Simulation summary

At the HSE level, Mg on Hf's site next to Y on Hf's site in HfO2 [Pca21] shows a metastable (2-/-) charge transition level above the VBM of 1.87 eV, a metastable (2-/-) charge transition level below the CBM of 4.22 eV, a metastable (3-/2-) charge transition level above the VBM of 1.40 eV and a metastable (3-/2-) charge transition level below the CBM of 4.69 eV.
According to HSE, the Ge_Ga–O_N pair in wurtzite gallium nitride has a metastable (+/2+) charge transition level above the VBM of 2.85 eV, a metastable (+/2+) charge transition level below the CBM of 0.35 eV, a metastable (0/+) charge transition level above the VBM of 2.37 eV and a metastable (0/+) charge transition level below the CBM of 0.82 eV.
At the r²SCAN level, the F_O–Mg_Hf pair in ordered Hf₀.₅Zr₀.₅O₂ [Pc] (ordered arrangement of the alloy atoms) (remark: the host may rearrange around F_O–Mg_Hf(+1)) shows a metastable (0/+) charge transition level above the VBM of 0.68 eV.
At the HSE level, the point defect S_O in cubic indium oxide (remark: the host may rearrange around S_O(+6); S_O(+6) may not be converged) shows a metastable (5+/6+) charge transition level above the VBM of 1.49 eV and a metastable (5+/6+) charge transition level below the CBM of 1.12 eV.
According to HSE, the B_Mg–Ga_Mg pair in MgO (magnesium oxide) [Fm3̄m] (remark: B_Mg–Ga_Mg(-2) has rearranged away from the named sites) has a metastable (2-/-) charge transition level above the VBM of 5.63 eV and a metastable (2-/-) charge transition level below the CBM of 0.91 eV.
According to HSE, Ca on Zr's site next to Ca on Zr's site in monoclinic ZrO2 [P21/c] has a metastable (4-/3-) charge transition level above the VBM of 1.47 eV and a metastable (4-/3-) charge transition level below the CBM of 3.74 eV.
At the HSE level, the Hf_Si–V_Si pair in α-quartz silica [P3₂21] (remark: Hf_Si–v_Si can rearrange into a lower defect) shows a metastable (3-/2-) charge transition level above the VBM of 5.97 eV and a metastable (3-/2-) charge transition level below the CBM of 1.81 eV.
According to HSE, the Ca_Ga–N_O pair in beta-gallium oxide [C2/m] (remark: Ca_Ga–N_O(+1) has rearranged away from the named sites; the host may rearrange around Ca_Ga–N_O(+1)) has a metastable (+/2+) charge transition level above the VBM of 1.11 eV, a metastable (+/2+) charge transition level below the CBM of 3.07 eV, a metastable (0/+) charge transition level above the VBM of 2.28 eV and a metastable (0/+) charge transition level below the CBM of 1.90 eV.